| compound | symmetry | theory | result |
|---|---|---|---|
| Mg30CrTiO32 | P4/mmm | r²SCAN+U | Cr atomic magnetic moment μ(Cr) 3.17 Bohr magnetons; Ti atomic magnetic moment μ(Ti) -1.35 Bohr magnetons |
| Cs2RbCrOF5 | Fmm2 | r²SCAN+U | Cr atomic magnetic moment μ(Cr) 1.62 Bohr magnetons; O atomic magnetic moment μ(O) -0.14 Bohr magnetons |
| Zr11VO24 | Pmm2 | r²SCAN+U | V atomic magnetic moment μ(V) 0.78 Bohr magnetons |
| CuMgRhO4 | Imma | r2SCAN | Cu atomic magnetic moment μ(Cu) 0.95 Bohr magnetons; Rh atomic magnetic moment μ(Rh) 0.18 Bohr magnetons |
| K3TiF6 | P-1 | r²SCAN+U | Ti atomic magnetic moment μ(Ti) 0.71 Bohr magnetons |
| YAg2CuF8 | P-1 | r²SCAN+U | Ag atomic magnetic moment μ(Ag) -0.32 Bohr magnetons; Cu atomic magnetic moment μ(Cu) 0.77 Bohr magnetons |
| U2Np3NbN6 | C2/m | r2SCAN | U atomic magnetic moment μ(U) -0.67 Bohr magnetons; Nb atomic magnetic moment μ(Nb) -0.14 Bohr magnetons |
| TlBeMnTe3 | Cmcm | r²SCAN+rVV10 | Mn atomic magnetic moment μ(Mn) 4.11 Bohr magnetons |
| Ra2CrPuO6 | Fm-3m | r²SCAN+U | Cr atomic magnetic moment μ(Cr) 2.48 Bohr magnetons; Pu atomic magnetic moment μ(Pu) -2.67 Bohr magnetons |
| V5CrRu6 | Cmmm | r2SCAN | Cr atomic magnetic moment μ(Cr) 2.89 Bohr magnetons |
| V5CrRu4 | P4/mmm | r2SCAN | Cr atomic magnetic moment μ(Cr) -1.32 Bohr magnetons |
| LaRhTiO6 | C2 | r2SCAN | Rh atomic magnetic moment μ(Rh) 0.85 Bohr magnetons |
| CsScPuBr6 | C2 | r²SCAN+rVV10 | Sc atomic magnetic moment μ(Sc) 0.31 Bohr magnetons; Pu atomic magnetic moment μ(Pu) 5.22 Bohr magnetons |
| ScTaGe | P4/nmm | r2SCAN | Sc atomic magnetic moment μ(Sc) 0.25 Bohr magnetons; Ta atomic magnetic moment μ(Ta) 0.07 Bohr magnetons |
| AgPdF5 | Immm | r2SCAN | Ag atomic magnetic moment μ(Ag) 0.26 Bohr magnetons; Pd atomic magnetic moment μ(Pd) -0.06 Bohr magnetons |
| Ce3PuO8 | Cmmm | r2SCAN | Pu atomic magnetic moment μ(Pu) 3.58 Bohr magnetons |